DFT results

harmonic phonons in HSE06+D3 (with PBEsol+U's Born charges) run on beta-VTeO4 finished: wavenumber of the lowest-lying q = 0 optical phonon at the HSE06 level (negative for an unstable mode) = 60 cm-1, first moment of the normalized HSE06 phonon DOS = 402 cm-1, phonon ω_max (HSE06) = 1075 cm-1, harmonic ZPVE at the HSE06 level = 74.7 meV atom⁻¹, phonon band centre ω_av of O at the HSE06 level = 464 cm-1, average O force constant calculated with the HSE06 hybrid functional = 265 N/m